First-principles data

Q: What does r2SCAN+rVV10 give for C11H21O2P (P-1)?
A: The 11 component of the elastic stiffness tensor in Voigt notation is 14.7 GPa, the 12 component of the elastic stiffness tensor in Voigt notation is 6.0 GPa, the 13 component of the elastic stiffness tensor in Voigt notation is 7.1 GPa, the 22 component of the elastic stiffness tensor in Voigt notation is 23.9 GPa, the 23 component of the elastic stiffness tensor in Voigt notation is 6.9 GPa and the 33 component of the elastic stiffness tensor in Voigt notation is 21.0 GPa.

Task: estimate the r2SCAN+rVV10 result for amorphous Hf19.6La10.5Si4.9O64.9 (remark: a learned potential made the glass).
Answer: mass density (ρ) 7.423 g/cc, Young modulus 115.514 GPa, avg. CN of cations 6.208, avg. bond length 2.197 Å and per-atom formation energy -3.659 eV atom⁻¹

Q: What does r2SCAN+U give for the (1 0 0) face of CuNiCr2O8 (C2/m) (outermost layer O, subsurface O and Cr)?
A: The local magnetic moment of the topmost Ni atoms is 1.66 μ_B and the local magnetic moment of the topmost Cu atoms is 0.65 μ_B.

Q: What does DFT-r2SCAN give for LuRhAl (Pnma)?
A: The ħω_p is 3.81 eV, the square root of the mean-square Fermi velocity is 4.45 ×10⁵ m/s, the ρ0λ product is 16.1 ×10⁻¹⁶ Ω m², the lowest Drude plasma frequency is 2.22 eV, the largest principal value of ωp is 4.93 eV and the ρλ product along the best axis is 9.70 ×10⁻¹⁶ Ω m².

Task: estimate the DFT-HSE06 result for Sr2MgNbO6 (Fm-3m).
Answer: calculated electronic band gap 0.00 eV

Task: estimate the r2SCAN+U shifted to the HSE06 gap result for Co2GeO3 (P-1).
Answer: zero-frequency electronic refractive index 2.23, electronic dielectric constant 4.95, n at 589 nm 2.36, birefringence Δn at long wavelengths 0.212, birefringence (λ = 589 nm) 0.291 and direct absorption onset at α = 1 μm⁻¹ 2.89 eV

Task: estimate the HSE06+BSE result for K3SeO4H (P-43m).
Answer: binding energy of the lowest zero-momentum exciton 1.654 eV, lowest dipole-allowed exciton energy 3.427 eV and n at 589 nm including e–h interaction 1.728

Task: estimate the r2SCAN+U+rVV10 result for RbKMnCl6 (P312).
Answer: closest Mn–Cl contact distance 2.29 Å, closest K–Cl contact distance 3.05 Å and closest Rb–Cl contact distance 3.26 Å